* triclinic C₄H₁₁AuBIN₂ (space group #2): r2SCAN+rVV10 E_hull 248 meV/atom, E_coh 4.04 eV/atom, ρ_calc 3.08 g/cc, SOC-corrected formation energy -0.153 eV/atom
* orthorhombic carbonyl diazide (CON₆) (space group #62): r2SCAN+rVV10 E_hull 607 meV/atom, E_coh 4.60 eV/atom, ρ_calc 1.82 g/cc
* ZnMn3Cr8S16 (space group R3m): DFT (r2SCAN) E_hull 1 meV/atom, E_coh 4.18 eV/atom, ρ_calc 3.77 g/cc
* monoclinic NpRbCl₅ (space group #15): r2SCAN+rVV10 E_hull 45 meV/atom, E_coh 4.00 eV/atom, ρ_calc 3.87 g/cc, SOC-corrected formation energy -2.234 eV/atom
* orthorhombic Cs₃ZnNO₃I₄ (space group #62): r2SCAN+rVV10 E_hull 37 meV/atom, E_coh 3.21 eV/atom, ρ_calc 4.26 g/cc, SOC-corrected formation energy -1.266 eV/atom
* trigonal CoCdTeO₆ (space group #163): r2SCAN+U E_hull 15 meV/atom, ρ_calc 6.21 g/cc, SOC-corrected formation energy -1.175 eV/atom
* monoclinic UCsO₃F (space group #11): DFT (r2SCAN) E_hull 26 meV/atom, E_coh 5.77 eV/atom, ρ_calc 6.34 g/cc, SOC-corrected formation energy -3.197 eV/atom
* orthorhombic PuAc₂H₈ (space group #71): DFT (r2SCAN) E_hull 37 meV/atom, E_coh 3.26 eV/atom, ρ_calc 8.43 g/cc, SOC-corrected formation energy -0.615 eV/atom
* monoclinic Ca₂Ra₃Si₂N₆ (space group #15): DFT (r2SCAN) E_hull 0.0 meV/atom, E_coh 4.70 eV/atom, ρ_calc 6.32 g/cc, SOC-corrected formation energy -1.114 eV/atom
* tetragonal In₄LiCl₅ (space group #87): r2SCAN+rVV10 E_hull 31 meV/atom, E_coh 3.08 eV/atom, ρ_calc 4.09 g/cc
* trigonal Fe₄Rb₂O₇ (space group #162): r2SCAN+U E_hull 21 meV/atom, ρ_calc 5.04 g/cc
* rhombohedral Na₄Sb₃AsSe₈ (space group #166): r2SCAN+rVV10 E_hull 40 meV/atom, E_coh 3.03 eV/atom, ρ_calc 4.88 g/cc, SOC-corrected formation energy -0.677 eV/atom